Computed values

## C16H10N4O8Zn2 in P21/c, no. 14
r²SCAN+rVV10 results
occupation n_3d per Zn atom: 10
barycentre of the filled part of the Zn 3d band referenced to the valence band edge E_v: -5.29 eV
occupation n_2p per C atom: 2.4
barycentre of the filled part of the C 2p band referenced to the valence band edge E_v: -5.76 eV
occupation n_2p per O atom: 4.7
barycentre of the filled part of the O 2p band referenced to the valence band edge E_v: -4.76 eV

## Y2O2Te in I4/mmm, no. 139
PBEsol results
mean atomic volume: 18.6 Å³/atom

## Pb2RuCaO6 in R-3, no. 148
SevenNet-l3i5 (machine-learned potential) results
frequency of the lowest Γ-point optical mode (negative values denote imaginary frequencies): 59.84 1/cm

## BaB2S4 in R-3
r²SCAN+rVV10 results
convex hull distance ΔE_hull: 34 meV atom⁻¹
cohesive energy: 5.01 eV atom⁻¹
calculated density: 2.83 g/cm³

## Cu2GeS2Se in Imm2, no. 44, (001)-plane biaxial strain: +1%, cell clamped out of plane
WC results
density of states within about 0.2 eV of the Fermi energy: 0.072 states/eV per atom

## Ir(001) on top of BaO-ended BaZrO3(001) (cubic perovskite type)
r²SCAN+rVV10 results
remark: this method failed a lab check: a work of adhesion's change between two substrates
reversible work per unit area to separate the interface into two free surfaces: 1.31 J/m²
work of adhesion W_ad (at most 2γ_metal): 1.31 J/m²
Young contact angle θ_Y: 129 deg

## GeIrS3 in P21/m, no. 11
r²SCAN+rVV10 results
unscreened plasma energy of the conduction electrons: 1.85 eV
minimum principal-axis bare plasma energy ħω_p,min: 1.50 eV
lowest plasmon energy: 21.35 eV
threshold photon energy ħω_ib for interband absorption: 0.70 eV
solar energy absorption of an opaque layer: 62 %
VLT (10 nm film): 34 %

## K2P3 in Fmmm, no. 69, electron transport
r²SCAN+SOC results
remark: The undoped crystal's own electrons and holes change the coefficient by 10 μV/K or more up to 10¹⁸ per cm³ at 900 K, and the second set's often at heavier doping and lower temperature too. Those values hang on the gap, and on giving electrons and holes the same relaxation time. r2SCAN usually makes a gap too narrow. HSE06 gives these bands a gap of 1.28 eV
thermopower S with 1e+18 carriers/cm³ at 300 K: -460 μV K⁻¹
thermopower S with 1e+19 carriers/cm³ at 300 K: -267 μV K⁻¹
thermopower S with 1e+20 carriers/cm³ at 300 K: -106 μV K⁻¹
thermopower S with 1e+21 carriers/cm³ at 300 K: -52 μV K⁻¹

## Au3RhNi2Ag6 in Cmmm, no. 65
PET-OMat-S (machine-learned potential) results
enthalpy of formation: 0.12 eV atom⁻¹

## NiNaRb2Br6 in R-3m, no. 166
r²SCAN+U+rVV10 results
main component V_zz of the EFG tensor at Rb: 0.92 ×10²¹ V/m²
η of the EFG at Rb: 0.00
absolute value of the nuclear quadrupole coupling constant of rubidium: 2.97 MHz
max. NQR freq. (Rb): 1.49 MHz
main component V_zz of the EFG tensor at Na: -0.15 ×10²¹ V/m²
η of the EFG at Na: 0.00

## a-Zn27.1Sn15.3O57.6
r²SCAN+rVV10 results
remark: a learned potential made the glass
mass density (ρ): 6.17 g/cm³

## ZnS in I4/m, no. 87
r²SCAN+D3(BJ)-ATM results
relative permittivity ε_r (electronic contribution, averaged over directions): 4.657
static refractive index n(0) averaged over directions: 2.158
birefringence Δn (n_e − n_o): 0.034
experiment: ZnS (cubic, F-43m): refractive index = 2.35 (at 633 nm, bulk); ZnS (phase not stated): electronic permittivity = 5.13 (single crystal, square of refractive index extrapolated to long wavelength, prism refraction); ZnS (wurtzite, P63mc): size of the birefringence = 0.004 (single crystal, at 1400 nm)

## AlCdAgTe3 in Cm, no. 8, vacancy on the Ag sublattice (V_Ag), under the most favorable growth conditions for the defect
r²SCAN+rVV10 with HSE06 band edges results
defect formation energy with E_F halfway between the VBM and CBM: -0.07 eV

## a-Si–P–Al–O (19.4 at.% Si, 8.2 at.% P, 5.3 at.% Al and 67.2 at.% O)
r²SCAN+rVV10 results
remark: a learned potential made the glass
Cahill minimum lattice thermal conductivity at 300 K: 1.0 W/(m·K)
high-temperature k_min from the Cahill model: 1.1 W/(m·K)
longitudinal elastic wave speed: 5.52 km s⁻¹
transverse sound velocity: 3.37 km s⁻¹

## Mg6Ag2Al in Immm
r2SCAN results
N(E_F): 0.32 per eV per atom

## MgCaSrSbAs in Cmc21, no. 36, substitutional Al impurity at the Mg site (Al_Mg), under the most favorable growth conditions for the defect
r²SCAN+rVV10 with HSE06 band edges results
formation energy at the VBM for charge state +1: -0.34 eV
formation energy at the VBM for charge state 0: 1.20 eV